First-principles data

* Ba2Au3As in Fmmm: DFT-r2SCAN Ba 5d projected DOS at the Fermi level (states/eV per Ba atom) 0.38, Au 5d projected DOS at the Fermi level (states/eV per Au atom) 0.072, As 4s projected DOS at the Fermi level (states/eV per As atom) 0.016, As 4p projected DOS at the Fermi level (states/eV per As atom) 0.41
* La3SbO4Cl4 in Pmm2, no. 25: r2SCAN shifted to the HSE06 gap na(589 nm) 2.10, refractive index n along [010] at λ = 589 nm 2.09, c-axis refractive index at 589 nm 2.03
* MgCu2-type SrAl2 in Fd-3m: DFT-r2SCAN theoretical density 3.34 g/cm^3, E_compound − E_competing phases 15 meV atom⁻¹, cohesive energy per atom 3.28 eV atom⁻¹, electronic density of states at the Fermi level N(EF) 0.44 per eV per atom [experiment: SrAl2 (orthorhombic, Imma): density = 3.12 g/cm³]
* Ag4AlSn in P4/mmm, no. 123: DFT-r2SCAN elastic tensor component C11 106 GPa, elastic tensor component C12 78.4 GPa, elastic tensor component C13 84.2 GPa, elastic tensor component C33 95.9 GPa, elastic tensor component C44 16.9 GPa, elastic tensor component C66 38.2 GPa